Mg₆Rh₅Sn (space group #71) by DFT (r2SCAN) => unit cell volume (Z = 2) 374.2 Å³
TlNi₃O₆ (space group #12) by DFT (r2SCAN) => unit cell volume 233.8 Å³, number of atoms in the cell 20, volume per atom 11.69 Å³
Pt₄InGa (space group #187) by MACE-MPA-0 (machine-learned potential) => unit cell volume 97.66 Å³, number of formula units Z 1, volume per atom 16.28 Å³
BiPSe₄ (space group #8) by DFT (PBE) => unit cell volume 402.0 Å³, number of atoms in the cell 12
Zr₂SSeTe₂ (space group #156) by HSE06+D3(BJ) => unit cell volume 151.8 Å³, number of atoms in the cell 6, volume per atom 25.30 Å³
Mg₃ZnTe₄ (space group #166) by WC => unit cell volume (hexagonal axes) 617.9 Å³, number of formula units Z 3, volume per atom 25.75 Å³
Ga2Al5As5Bi2 (space group R3m) by DFT (PBEsol) => unit cell volume (hexagonal axes, Z = 3) 1055 Å³, volume per atom 25.12 Å³
Tl₂AcPu₃O₁₂ (space group #12) by r2SCAN+U => unit cell volume (36 atoms) 619.9 Å³
MgRhCuIn (space group #47) by r2SCAN+SOC => unit cell volume 62.61 Å³, number of formula units Z 1, volume per atom 15.65 Å³
HfZrV₆Ge₄ (space group #38) by hybrid DFT (HSE06) => unit cell volume 364.6 Å³, number of atoms in the cell 24, volume per atom 15.19 Å³
CuSi₂P₃ (space group #8) by DFT (PBEsol) => unit cell volume (12 atoms) 212.1 Å³
WReS₂Te₂ (space group #187) by PBE+D3(BJ) => unit cell volume 124.9 Å³, number of formula units Z 1
SrLuAgSSe₂ (space group #63) by DFT (r2SCAN) => unit cell volume (Z = 4) 577.1 Å³, volume per atom 24.05 Å³
(NH₄)₂CoCl₆ (space group #87) by r2SCAN+rVV10 => unit cell volume (Z = 2) 441.3 Å³
B2 AuZn by revPBE => unit cell volume 33.04 Å³, number of formula units Z 1
silicon mononitride (space group #58) by hybrid DFT (HSE06) => unit cell volume (8 atoms) 99.36 Å³
IClO₄ (space group #15) by r2SCAN+D4 => unit cell volume 460.6 Å³, number of atoms in the cell 24
AcSn₂IBr₆ (space group #11) by r2SCAN+rVV10 => unit cell volume 666.0 Å³, number of atoms in the cell 20, volume per atom 33.30 Å³
Y₂Ni₄GaGe₃ (space group #115) by DFT (r2SCAN) => unit cell volume (Z = 1) 157.5 Å³, volume per atom 15.75 Å³
W₂CoNi (space group #139) by DFT (LDA) => unit cell volume 100.3 Å³, number of formula units Z 2
Na2InH5 (space group P4/mmm) by hybrid DFT (HSE06) => unit cell volume 119.4 Å³, number of atoms in the cell 8
Ag₂In₂Te₃S (space group #5) by hybrid DFT (HSE06) => unit cell volume 505.4 Å³, number of formula units Z 2
Ba₂In₃Sn₄ (space group #64) by DFT (r2SCAN) => unit cell volume (36 atoms) 1103 Å³
FeMnNi₃ (space group #44) by PET-OMat-S (machine-learned potential) => unit cell volume (10 atoms) 114.5 Å³
TiTaMo (space group C2/m) by r2SCAN+rVV10 => unit cell volume 198.8 Å³, number of formula units Z 4
Ta₂Si₃C₅ (space group #119) by DFT (PBEsol) => unit cell volume (Z = 2) 237.1 Å³, volume per atom 11.86 Å³
KNaTe (space group #189) by DFT (r2SCAN) => unit cell volume (Z = 3) 306.4 Å³
PdNi₆Cu₃Sn₂ (space group #164) by DFT (PBEsol) => unit cell volume (12 atoms) 149.5 Å³
FeTi₂N₃ (space group #164) by DFT (r2SCAN) => unit cell volume 57.06 Å³, number of atoms in the cell 6
ZrPdNiAl (space group #187) by DFT (r2SCAN) => unit cell volume 126.6 Å³, number of atoms in the cell 8, volume per atom 15.83 Å³
Zr₂CSb (space group #194) by DFT (PBEsol) => unit cell volume (Z = 2) 139.9 Å³
TbInSiO₅ (space group #14) by DFT (r2SCAN) => unit cell volume (32 atoms) 385.6 Å³